First-principles data

| Formula | Symmetry | Functional | Result |
|---|---|---|---|
| Ti9C8 | R-3, No. 148 | r2SCAN | cell volume V (hexagonal axes, Z = 3) 549.8 Å³ |
| Sn3OsFe2Nb3Li3 | Imm2, No. 44 | PBEsol | cell volume V (Z = 2) 350.7 Å³ |
| Ag2GaBSe4 | I-4 | mBEEF | cell volume V (Z = 2) 356.3 Å³ |
| GaNi3Te2 | P63/mmc, No. 194 | r2SCAN | cell volume V (12 atoms) 224.5 Å³ |
| MoW3S4I4 | R3m, No. 160 | r2SCAN | cell volume V (hexagonal axes) 855.7 Å³; number of atoms in the cell 36 |
| Ta3NbSi2 | Fmm2, No. 42 | BEEF-vdW | cell volume V (24 atoms) 390.3 Å³; volume per atom 16.26 Å³ |
| Ba4FeTaO8 | Cmmm | r²SCAN+U | cell volume V 443.0 Å³; number of formula units Z 2; volume per atom 15.82 Å³ |
| GaIn3P4 | P-43m, No. 215 | revPBE+D3(BJ) | cell volume V 191.6 Å³; number of atoms in the cell 8 |
| SnTl2F6 | Fm-3m, No. 225 | PET-MAD-S 1.6 (machine-learned potential) | cell volume V 654.4 Å³; number of formula units Z 4; volume per atom 18.18 Å³ |
| La7Ni8AuO32 | P1, No. 1 | r²SCAN+U | cell volume V 623.5 Å³; number of atoms in the cell 48; volume per atom 12.99 Å³ |
| HoH2I | R-3m, No. 166 | r²SCAN+rVV10 | cell volume V (hexagonal axes, Z = 6) 417.4 Å³ |
| β-AlGaO3 | C2/m | LDA | cell volume V 199.7 Å³; number of atoms in the cell 20 |
| C2H7NS | Cc, No. 9 | rVV10 | cell volume V (Z = 4) 412.5 Å³; volume per atom 9.374 Å³ |
| R8 Ge | R-3, No. 148 | PW91 | cell volume V (hexagonal axes) 524.3 Å³; number of atoms in the cell 24 |
| Hg4YCs | P6/mmm, No. 191 | r2SCAN | cell volume V (Z = 1) 190.0 Å³; volume per atom 31.66 Å³ |
| Al5AsTe2Se2 | Immm, No. 71 | LDA | cell volume V 417.3 Å³; number of formula units Z 2 |